Simulation summary

formula	space group	functional	highest zone-center phonon frequency of the computed cell [1/cm]
Hg3STe2	Cmc21	optPBE-vdW	229.4
CsAuBr2	C2/m	hybrid DFT (HSE06)	245.8
Zn$_{2}$SnSiAs$_{4}$	I$\bar{4}$	DFT (r2SCAN)	375.8
Ti$_{2}$RuSi$_{2}$	C2/m	PET-MAD-S 1.6 (machine-learned potential)	477.6
lithium thioantimonate (Li$_{3}$SbS$_{4}$)	I$\bar{4}$2m	BLYP	348.7
BaMgAg	P4/nmm	PET-MAD-S 1.6 (machine-learned potential)	208.9